r²SCAN+rVV10 run on palladium(II) hexafluoroantimonate (space group P-1) finished: distance to the convex hull = 49 meV per atom, cohesive energy per atom = 3.61 eV per atom, density ρ = 4.68 g/cm3, DFT+SOC formation energy = -2.231 eV per atom
DFT (r2SCAN) run on baryte (barium sulfate) finished: distance to the convex hull = 0.0 meV per atom, cohesive energy per atom = 5.18 eV per atom, density ρ = 4.45 g/cm3 [observed: cohesive energy = 2929 kJ/mol (298.15 K, enthalpy of atomisation at 298 K), density = 4.49 g/cm³ (298 K)]
r²SCAN+U run on In3NpCl7 (space group Cm) finished: distance to the convex hull = 110 meV per atom, density ρ = 4.00 g/cm3
r²SCAN+rVV10 run on CsSmGeSe4 (space group P2_12_12_1) (remark: 4f levels left out) finished: distance to the convex hull = 0.0 meV per atom, density ρ = 5.15 g/cm3 [observed: density = 5.134 g/cm³ (orthorhombic, calculated from X-ray cell)]
r²SCAN+rVV10 run on SnGe2Cl6 (space group C2/c) finished: distance to the convex hull = 40 meV per atom, cohesive energy per atom = 3.17 eV per atom, density ρ = 3.21 g/cm3, DFT+SOC formation energy = -1.004 eV per atom
DFT (r2SCAN) run on Cs4TeO5 (space group I4) finished: distance to the convex hull = 0.0 meV per atom, cohesive energy per atom = 3.46 eV per atom, density ρ = 5.15 g/cm3, DFT+SOC formation energy = -1.530 eV per atom
DFT (r2SCAN) run on Cs2PdCl2F4 (space group I4/mmm) finished: distance to the convex hull = 21 meV per atom, cohesive energy per atom = 3.32 eV per atom, density ρ = 4.22 g/cm3
DFT (r2SCAN) run on K3LiCd2H8 (space group P-3m1) finished: distance to the convex hull = 19 meV per atom, cohesive energy per atom = 2.01 eV per atom, density ρ = 2.66 g/cm3
DFT (r2SCAN) run on HgPu(PO4)2 (space group C2/m) finished: distance to the convex hull = 0.0 meV per atom, cohesive energy per atom = 5.15 eV per atom, density ρ = 5.61 g/cm3, DFT+SOC formation energy = -2.389 eV per atom
DFT (r2SCAN) run on GeSe (space group R3m) finished: distance to the convex hull = 68 meV per atom, cohesive energy per atom = 3.37 eV per atom, density ρ = 5.28 g/cm3 [observed: GeSe (Pnma): cohesive energy = 642 kJ/mol, or 3.33 eV per atom (heats of formation), density = 5.6 g/cm³]
r²SCAN+rVV10 run on Tl3Tb2HoTe6 (space group C2/m) (remark: 4f levels left out) finished: distance to the convex hull = 0.0 meV per atom, density ρ = 7.58 g/cm3, DFT+SOC formation energy = -1.200 eV per atom
DFT (r2SCAN) run on Na3U2VSe6 (space group C2/m) finished: distance to the convex hull = 12 meV per atom, cohesive energy per atom = 4.32 eV per atom, density ρ = 5.90 g/cm3, DFT+SOC formation energy = -1.479 eV per atom
r²SCAN+U+rVV10 run on Fe(AsF3)2(AsF6)2 (space group P21/c) finished: distance to the convex hull = 4 meV per atom, density ρ = 3.70 g/cm3
r²SCAN+U+rVV10 run on Rb2MoI2Br4 (space group C2/m) finished: distance to the convex hull = 74 meV per atom, density ρ = 4.43 g/cm3, DFT+SOC formation energy = -1.181 eV per atom
r²SCAN+rVV10 run on germanium diphosphide (space group Pbam) finished: distance to the convex hull = 3 meV per atom, cohesive energy per atom = 3.73 eV per atom, density ρ = 3.50 g/cm3
r²SCAN+U run on Ra3Y2Cu2PtO10 (space group C2/m) (remark: One compound that might be among its lowest competing phases, Ra14Y7Cu20O42 (structure by analogy, space group P1, with 83 atoms in its primitive cell), went uncalculated, so the energy above the hull may be too low) finished: distance to the convex hull = 0.0 meV per atom
DFT (r2SCAN) run on Ce2NiPdGe4 (space group Amm2) finished: distance to the convex hull = 10 meV per atom, cohesive energy per atom = 4.82 eV per atom, density ρ = 7.79 g/cm3
r²SCAN+rVV10 run on Sr2HfS4 (space group P2_1/m) finished: distance to the convex hull = 142 meV per atom, cohesive energy per atom = 5.35 eV per atom, density ρ = 4.24 g/cm3, DFT+SOC formation energy = -2.085 eV per atom
r²SCAN+rVV10 run on NbSbF10 (space group P-1) finished: distance to the convex hull = 0.0 meV per atom, cohesive energy per atom = 4.44 eV per atom, density ρ = 3.95 g/cm3, DFT+SOC formation energy = -2.902 eV per atom
DFT (r2SCAN) run on ZnBe3Se4 (space group P-43m) finished: distance to the convex hull = 25 meV per atom, cohesive energy per atom = 3.76 eV per atom, density ρ = 4.57 g/cm3
DFT (r2SCAN) run on K3CrPu2S6 (space group C2/m) finished: distance to the convex hull = 55 meV per atom, cohesive energy per atom = 4.22 eV per atom, density ρ = 4.68 g/cm3, DFT+SOC formation energy = -1.683 eV per atom
r²SCAN+rVV10 run on Rb3Y3PaSe8 (space group R-3m) finished: distance to the convex hull = 4 meV per atom, cohesive energy per atom = 4.89 eV per atom, density ρ = 4.76 g/cm3, DFT+SOC formation energy = -1.957 eV per atom
r²SCAN+U run on CoNb2(P2O7)3 (space group P2_1/c) finished: distance to the convex hull = 0.0 meV per atom, density ρ = 3.19 g/cm3
r²SCAN+rVV10 run on BaIn2ThBr8 (space group Pmmm) finished: distance to the convex hull = 67 meV per atom, cohesive energy per atom = 3.79 eV per atom, density ρ = 4.90 g/cm3, DFT+SOC formation energy = -1.638 eV per atom
DFT (r2SCAN) run on LaSiBO5 (space group P3_1) finished: distance to the convex hull = 0.0 meV per atom, cohesive energy per atom = 6.87 eV per atom, density ρ = 4.64 g/cm3
DFT (r2SCAN) run on Cm2(CN2)3 (space group C2/m) finished: distance to the convex hull = 0.0 meV per atom, cohesive energy per atom = 6.20 eV per atom, density ρ = 6.75 g/cm3, total magnetic moment = 0.00 μB per formula unit, DFT+SOC formation energy = -0.811 eV per atom
r²SCAN+rVV10 run on Rb2NaTlBr4 (space group P2/m) finished: distance to the convex hull = 38 meV per atom, cohesive energy per atom = 3.03 eV per atom, density ρ = 4.20 g/cm3, DFT+SOC formation energy = -1.620 eV per atom
r²SCAN+U run on Fe3O(TeO3)3Cl (space group P2_1/c) finished: distance to the convex hull = 1 meV per atom, density ρ = 5.03 g/cm3, DFT+SOC formation energy = -1.372 eV per atom
DFT (r2SCAN) run on Cs2PbZnO4 (space group I-4) finished: distance to the convex hull = 48 meV per atom, cohesive energy per atom = 3.50 eV per atom, density ρ = 6.19 g/cm3, DFT+SOC formation energy = -1.353 eV per atom
r²SCAN+U run on MnTa2O6 (space group P42/mnm) finished: distance to the convex hull = 10 meV per atom, density ρ = 8.00 g/cm3, DFT+SOC formation energy = -2.989 eV per atom [observed: MnTa2O6 (manganotantalite, Pbcn): density = 8.003 g/cm³ (given as specific gravity)]
DFT (r2SCAN) run on KIrBeH6 (space group P312) finished: distance to the convex hull = 40 meV per atom, cohesive energy per atom = 3.15 eV per atom, density ρ = 4.33 g/cm3, DFT+SOC formation energy = -0.286 eV per atom
DFT (r2SCAN) run on Na3Dy3PaS8 (space group R-3m) (remark: 4f levels left out) finished: distance to the convex hull = 20 meV per atom, density ρ = 4.73 g/cm3, net non-4f magnetic moment = 1 μB per formula unit, DFT+SOC formation energy = -2.069 eV per atom